Simulation summary

According to r2SCAN, Bi2RhSc6 (space group P-62m) has a worst-axis resistivity scaling figure of merit ρ_0 × λ of 63.8 ×10⁻¹⁶ Ω m² and a degree of spin polarization of the current of 53 %. According to HSE06, Al6ScY2Zn6 (space group Fmmm) (uniaxially strained by +2.4% along [001]) has a V/N of 18 A^3/atom. At the r2SCAN+rVV10 level, AuGeTe3 (space group C2/m) shows a formation enthalpy of 0.0 eV per atom. At the HSE06 level, the (001) surface of NiAuSn2 (space group Pmmn) (9.0 Å film) shows a work function Φ of 4.5 eV. At the r2SCAN level, CLa2N2O4Si (space group P-1) shows a V/N of 14 A^3/atom. According to r2SCAN, Co2HfIr2TiZn2 (space group P-4m2) has a logarithmic derivative of the magnetic moment with respect to volume of 3.30 and a bulk modulus of 184 GPa. At the r2SCAN level, LaYAuZn (space group F-43m) shows an intensity reflection coefficient at 450 nm of 54 %, an intensity reflection coefficient at 550 nm of 47 %, an intensity reflection coefficient at 633 nm of 52 % and an intensity reflection coefficient at 650 nm of 52 %. At the HSE12s level, S4Sc5Si (space group I4/m) shows a D(E) averaged from about 0.4 eV below to about 0.4 eV above E_F of 0.341 states/eV per atom. According to r2SCAN, CaAuGa (space group Pnma) has a wavelength at the reflectance minimum of 620 nm and a R at the reflectance dip of 49 %. According to r2SCAN, Be2(BO3)(OH)·H2O (space group P1) (remark: signs depend on the cell's orientation) has a nonlinear optical coefficient d23 of -0.06 pm/V, a nonlinear optical coefficient d33 of 0.05 pm/V, a nonlinear optical coefficient d13 of 0.01 pm/V and a nonlinear optical coefficient d14 of 0.01 pm/V. According to r2SCAN, B2Rh5Sc3 (space group P4/mbm) has an elastic constant C11 of 304 GPa, an elastic constant C12 of 125 GPa, an elastic constant C13 of 134 GPa, an elastic constant C33 of 308 GPa, an elastic constant C44 of 91.5 GPa and an elastic constant C66 of 107 GPa. According to r2SCAN+rVV10 with HSE06 band edges, Fd-3m C(111) on P-3m1 Sm2O2S(0001), fit 2 (remark: 4f levels left out) has a valence-band edge of C above that of Sm2O2S of 1.05 eV and a conduction-band edge of C above that of Sm2O2S of 2.42 eV. According to r2SCAN, Al5Hf4Ni2 (space group P2/m) has a formation enthalpy of -0.5 eV per atom. According to r2SCAN, the (114) surface of UPd5Al2 (space group I4/mmm) has a work function Φ of 4.2 eV. At the HSE06 level, cadmium tin phosphide chalcopyrite (carriers: holes) shows a m_h* in the lightest direction (HSE06) of 0.34 m0, a HSE06 hole effective mass along the heaviest direction of 0.52 m0, an assured m*_DOS,h (HSE06) of 0.44 m0, a p-type Fermi surface complexity factor calculated with the HSE06 hybrid functional of 1.0, an assured valence-band Fermi surface complexity factor N_v*K* from HSE06 of 1.0 and a smallest HSE06-calculated vertical energy distance from the hole band to the next band near the VB edge of 0.06 eV. According to r2SCAN, La2Rh4CuNiB2 (space group I4/mmm) has a minimum optical phonon frequency ω_min at the Γ point (imaginary modes negative) of -28.60 1/cm. At the r2SCAN+rVV10 level, Tl3GaBr6 (space group Cmc21) shows an electron occupation of the 6s subshell per thallium atom of 1.9, a thallium 6s band centre (filled states only, valence band top at zero) of -3.32 eV, an electron occupation of the 6p subshell per thallium atom of 0.8, an electron occupation of the 4s subshell per gallium atom of 0.9, a gallium 4s band centre (filled states only, valence band top at zero) of -7.83 eV and an electron occupation of the 4p subshell per gallium atom of 1.6. At the r2SCAN level, Hf7O16Zr (space group P-1) (remark: without LO-TO splitting) shows a highest optical phonon frequency at Γ of 783 1/cm. According to HSE06, Cd2MgO6W (space group P2_1/c) has a computed min. direct gap of 4.17 eV, a computed E_g (with SOC) of 3.98 eV and a computed lowest direct energy gap with spin–orbit effects of 4.12 eV. According to SCAN+rVV10, rubidium tellurate (space group I4/mmm) has a computed E_gap of 1.7 eV. According to HSE06, chalcopyrite copper gallium selenide (space group I-42d) (uniaxially strained by +0.8% along [100]) has a minimum optical phonon frequency ω_min at the Γ point (imaginary modes negative) of 63.67 1/cm. At the PBEsol level, HAlSeO5 (space group C2/c) shows a CBM effective mass of 0.54 m0. According to r2SCAN, a neutral V_Ge center in Ge4La2MnRh3 (space group P-4m2) (Wyckoff position 2g (0, 0.5, 0.87), Ge-rich limit) has a defect formation energy (no ionic relaxation) of 2.55 eV and a ΔM_net of 0.0 μB. According to r2SCAN, HfIn2Mg (space group P4/mmm) has a total DOS at the Fermi energy calculated with SOC of 0.44 per eV per atom. At the r2SCAN+U+rVV10 level, ZnCo2Cl6 (space group C2/c) shows a maximum local spin magnetic moment μ_spin within a sphere of 2.59 μB and an E(best non-AM order) − E(best AM order) of -0.2 meV per magnetic atom. At the r2SCAN level, LaZn5 (space group P6/mmm) shows a La-projected ⟨ω_ph⟩ of 104 1/cm and a Zn-projected ⟨ω_ph⟩ of 130 1/cm. At the r2SCAN+U level, F11Fe6O (space group Cm) shows an energy above hull (E_hull) of 21 meV atom⁻¹ and a crystallographic density D_x of 4.30 g/cm^3. At the r2SCAN level, ScZrAu2 (space group Pm) shows a volume-normalized absorption cross section of a small nanosphere in water (400–700 nm) of 19 μm²/μm³ and a volume-normalized absorption cross section of a small nanosphere in water (700–1350 nm) of 5.3 μm²/μm³. At the r2SCAN level, Hf3Rh2Pd (space group P4/mmm) shows a V/N of 18 A^3/atom. According to r2SCAN+rVV10, Fe2NbSb (space group P3m1) has a formation enthalpy of -0.1 eV per atom. According to r2SCAN, Y4Zn2InAl (space group R-3m) (remark: metallic, and in good metals electrons carry most of the heat) has an electronic contribution to the thermal conductivity at 300 K (Wiedemann–Franz law) of 14 W m⁻¹ K⁻¹, a B/G of 1.62, a longitudinal sound velocity of 4.67 km/s, a S-wave velocity V_S of 2.72 km/s, a mean sound velocity v_m of 3.01 km/s, a Debye temp. of 311 K and a minimum lattice thermal conductivity of 0.68 W m⁻¹ K⁻¹. At the r2SCAN+rVV10 level, AuCs2PS4 (space group Pbcm) shows a formation enthalpy of -0.9 eV per atom.